Calculated properties

MACE-MPA-0 (machine-learned potential) run on Sr₇CaHf₈O₂₄ in Pm3̄m finished: cell volume = 565.9 Å³, number of atoms in the cell = 40
r2SCAN meta-GGA run on Mn2Fe3Ni3 in P4mm finished: cell volume (Z = 1) = 95.90 Å³
rev-vdW-DF2 run on SbTaSe4 in P-6m2 finished: cell volume = 148.6 Å³, number of formula units Z = 1
PBEsol+U run on TiO2 in Fd-3m finished: cell volume = 589.7 Å³, number of formula units Z = 8
r2SCAN meta-GGA run on InGaAl₂N₄ in I4̄2m finished: cell volume = 188.6 Å³, number of formula units Z = 2, volume per atom = 11.79 Å³
DFT (PBEsol) run on rock-salt lanthanum monophosphide finished: cell volume = 214.0 Å³, number of formula units Z = 4
r2SCAN meta-GGA run on Pd5AuAl3 in P63/mcm finished: cell volume = 266.0 Å³, number of atoms in the cell = 18, volume per atom = 14.78 Å³
DFT (PBEsol) run on Ga₄Ge₂TeSe in I4̄ finished: cell volume (16 atoms) = 398.8 Å³
MS-PBEl run on CrRh₆Pt in P4/mmm finished: cell volume (8 atoms) = 109.4 Å³, volume per atom = 13.68 Å³
DFT (PBEsol) run on LaY₃O₆ in Cm finished: cell volume (20 atoms) = 278.9 Å³, volume per atom = 13.95 Å³
r2SCAN meta-GGA run on CeFe₂Si₂ in I4/mmm finished: cell volume = 150.8 Å³, number of formula units Z = 2
DFT (PBE) run on Sr2CrNbO6 in Fm-3m finished: cell volume = 498.0 Å³, number of atoms in the cell = 40